Formula	Symmetry	Method	Result
Sc5S6	No. 12	r2SCAN	elastic tensor component C46 19.6 GPa
PaLi3Se4	No. 13	r2SCAN	elastic tensor component C46 -3.2 GPa
KAsOF4	P21/c	r2SCAN	elastic tensor component C46 -4.2 GPa
Ag3Zn7	C2/m	r2SCAN	elastic tensor component C46 2.9 GPa
AgSrF4	No. 88	r2SCAN	elastic tensor component C11 127 GPa; elastic tensor component C12 92.3 GPa; elastic tensor component C13 31.2 GPa; elastic tensor component C33 41.4 GPa; elastic tensor component C44 14.1 GPa; elastic tensor component C66 42.0 GPa
ScYLa2S6	No. 14	r2SCAN	elastic tensor component C44 42.8 GPa; elastic tensor component C55 23.6 GPa; elastic tensor component C66 40.1 GPa; elastic tensor component C15 0.0 GPa; elastic tensor component C25 3.3 GPa; elastic tensor component C35 -4.1 GPa
AgLaSrSe3	No. 11	r2SCAN+rVV10	elastic tensor component C46 -0.5 GPa
KFeCl4	Pnna	r2SCAN+U+rVV10	elastic tensor component C11 30.4 GPa; elastic tensor component C12 12.6 GPa; elastic tensor component C13 8.8 GPa; elastic tensor component C22 20.2 GPa; elastic tensor component C23 6.3 GPa; elastic tensor component C33 26.9 GPa
příbramite (CuSbSe2)	Pnma	r2SCAN+rVV10	elastic tensor component C11 94.7 GPa; elastic tensor component C12 24.8 GPa; elastic tensor component C13 28.1 GPa; elastic tensor component C22 92.6 GPa; elastic tensor component C23 39.4 GPa; elastic tensor component C33 71.6 GPa
C2H4N4S	P21/c	r2SCAN+rVV10	elastic tensor component C44 9.6 GPa; elastic tensor component C55 1.8 GPa; elastic tensor component C66 13.1 GPa; elastic tensor component C15 -0.3 GPa; elastic tensor component C25 -2.2 GPa; elastic tensor component C35 -1.2 GPa
Sc6Ge2AsTe3	No. 12	r2SCAN	elastic tensor component C46 -5.8 GPa
Fe6NiGe	C2/m	r2SCAN	elastic tensor component C46 -41.5 GPa
cubic hafnium vanadate	No. 205	r2SCAN	elastic tensor component C11 139 GPa; elastic tensor component C12 48.2 GPa; elastic tensor component C44 28.1 GPa
InVP2O8	No. 12	r2SCAN+U	elastic tensor component C46 0.4 GPa
CrCo2Ir	Cmcm	r2SCAN	elastic tensor component C11 400 GPa; elastic tensor component C12 120 GPa; elastic tensor component C13 88.5 GPa; elastic tensor component C22 369 GPa; elastic tensor component C23 81.4 GPa; elastic tensor component C33 376 GPa
GeAsSe	No. 12	r2SCAN+rVV10	elastic tensor component C46 -4.2 GPa
Ba3P14	No. 14	r2SCAN	elastic tensor component C44 14.6 GPa; elastic tensor component C55 11.7 GPa; elastic tensor component C66 19.3 GPa; elastic tensor component C15 1.2 GPa; elastic tensor component C25 4.4 GPa; elastic tensor component C35 -2.0 GPa
PtLaSi2	No. 63	r2SCAN	elastic tensor component C11 195 GPa; elastic tensor component C12 91.6 GPa; elastic tensor component C13 70.3 GPa; elastic tensor component C22 215 GPa; elastic tensor component C23 90.5 GPa; elastic tensor component C33 210 GPa
Rb2(NH3)2C2	C2/m	r2SCAN	elastic tensor component C46 -1.4 GPa
Ga2Ni2Si	No. 164	r2SCAN	elastic tensor component C11 262 GPa; elastic tensor component C12 123 GPa; elastic tensor component C13 86.7 GPa; elastic tensor component C33 316 GPa; elastic tensor component C44 84.0 GPa; elastic tensor component C14 -7.7 GPa
Cr4NbZr	No. 216	r2SCAN	elastic tensor component C11 299 GPa; elastic tensor component C12 175 GPa; elastic tensor component C44 79.5 GPa
C16H13N3	No. 2	r2SCAN+rVV10	elastic tensor component C44 6.6 GPa; elastic tensor component C55 7.1 GPa; elastic tensor component C66 4.2 GPa; elastic tensor component C14 -0.1 GPa; elastic tensor component C15 1.1 GPa; elastic tensor component C16 1.2 GPa
Ba2NiAs2	C2/m	r2SCAN+rVV10	elastic tensor component C11 92.5 GPa; elastic tensor component C12 28.0 GPa; elastic tensor component C13 33.8 GPa; elastic tensor component C22 94.7 GPa; elastic tensor component C23 29.5 GPa; elastic tensor component C33 88.2 GPa
GaYb2	No. 62	r2SCAN	elastic tensor component C44 27.9 GPa; elastic tensor component C55 21.7 GPa; elastic tensor component C66 29.1 GPa